First-principles data

GeO$_{2}$ (Fddd, no. 70); r2SCAN; average volume of germanium atoms by Bader partitioning 7.8 Å³; average volume of oxygen atoms by Bader partitioning 19.7 Å³
Mo2CoPt (Pmm2); r2SCAN; average volume of molybdenum atoms by Bader partitioning 13.6 Å³; average volume of cobalt atoms by Bader partitioning 12.2 Å³; average volume of platinum atoms by Bader partitioning 17.5 Å³
C$_{16}$H$_{13}$Br$_{2}$ClN$_{2}$O$_{3}$ (P2$_{1}$, no. 4); r2SCAN+rVV10; average volume of carbon atoms by Bader partitioning 9.2 Å³; average volume of hydrogen atoms by Bader partitioning 6.2 Å³; average volume of oxygen atoms by Bader partitioning 16.4 Å³; average volume of nitrogen atoms by Bader partitioning 14.1 Å³; average volume of bromine atoms by Bader partitioning 34.5 Å³; average volume of chlorine atoms by Bader partitioning 30.8 Å³
Zr$_{3}$NpBa$_{4}$O$_{12}$ (Im$\bar{3}$m, no. 229); r2SCAN+U; average volume of barium atoms by Bader partitioning 23.3 Å³; average volume of neptunium atoms by Bader partitioning 15.3 Å³; average volume of zirconium atoms by Bader partitioning 10.0 Å³; average volume of oxygen atoms by Bader partitioning 14.3 Å³
Ta$_{3}$UO$_{10}$ (Fddd, no. 70); r2SCAN+U; average volume of uranium atoms by Bader partitioning 16.4 Å³; average volume of tantalum atoms by Bader partitioning 9.0 Å³; average volume of oxygen atoms by Bader partitioning 14.6 Å³
Rh$_{3}$Ni$_{2}$Ca (P6/mmm, no. 191); r2SCAN; average volume of calcium atoms by Bader partitioning 12.7 Å³; average volume of nickel atoms by Bader partitioning 12.7 Å³; average volume of rhodium atoms by Bader partitioning 18.2 Å³
C₁₉H₁₃CoNO₅ (C2/c); r2SCAN+rVV10; average volume of nitrogen atoms by Bader partitioning 8.8 Å³; average volume of hydrogen atoms by Bader partitioning 6.0 Å³; average volume of cobalt atoms by Bader partitioning 9.0 Å³; average volume of carbon atoms by Bader partitioning 10.2 Å³; average volume of oxygen atoms by Bader partitioning 14.4 Å³
K$_{3}$H$_{5}$P$_{4}$O$_{14}$ (C2/c, no. 15); r2SCAN; average volume of potassium atoms by Bader partitioning 20.3 Å³; average volume of hydrogen atoms by Bader partitioning 1.3 Å³; average volume of phosphorus atoms by Bader partitioning 2.9 Å³; average volume of oxygen atoms by Bader partitioning 17.6 Å³
MnBaP$_{2}$S$_{8}$ (P$\bar{3}$, no. 147); r2SCAN; average volume of barium atoms by Bader partitioning 26.4 Å³; average volume of manganese atoms by Bader partitioning 9.5 Å³; average volume of phosphorus atoms by Bader partitioning 10.7 Å³; average volume of sulfur atoms by Bader partitioning 25.3 Å³
CrTl$_{2}$O$_{4}$ (C2/m, no. 12); r2SCAN; average volume of thallium atoms by Bader partitioning 27.3 Å³; average volume of chromium atoms by Bader partitioning 7.2 Å³; average volume of oxygen atoms by Bader partitioning 15.7 Å³
FeMn$_{4}$Zr$_{5}$ (P4/mmm, no. 123); r2SCAN; average volume of zirconium atoms by Bader partitioning 17.0 Å³; average volume of manganese atoms by Bader partitioning 20.5 Å³; average volume of iron atoms by Bader partitioning 18.6 Å³
Zr (P6$_{3}$/mmc, no. 194); r2SCAN; average volume of zirconium atoms by Bader partitioning 23.5 Å³
FeMo$_{4}$Ta$_{5}$ (P4/mmm, no. 123); r2SCAN; average volume of tantalum atoms by Bader partitioning 15.4 Å³; average volume of molybdenum atoms by Bader partitioning 17.6 Å³; average volume of iron atoms by Bader partitioning 14.9 Å³
C$_{5}$H$_{15}$NO$_{6}$P$_{2}$ (P$\bar{1}$, no. 2); r2SCAN+rVV10; average volume of carbon atoms by Bader partitioning 9.2 Å³; average volume of hydrogen atoms by Bader partitioning 4.8 Å³; average volume of phosphorus atoms by Bader partitioning 3.4 Å³; average volume of oxygen atoms by Bader partitioning 18.0 Å³; average volume of nitrogen atoms by Bader partitioning 8.5 Å³
Al$_{3}$Y$_{2}$Si$_{4}$ (Cmce, no. 64); r2SCAN; average volume of yttrium atoms by Bader partitioning 15.4 Å³; average volume of aluminum atoms by Bader partitioning 8.3 Å³; average volume of silicon atoms by Bader partitioning 27.0 Å³
PaY$_{2}$Rb$_{3}$Te$_{6}$ (C2/m, no. 12); r2SCAN+rVV10; average volume of rubidium atoms by Bader partitioning 29.5 Å³; average volume of yttrium atoms by Bader partitioning 17.0 Å³; average volume of protactinium atoms by Bader partitioning 24.6 Å³; average volume of tellurium atoms by Bader partitioning 49.8 Å³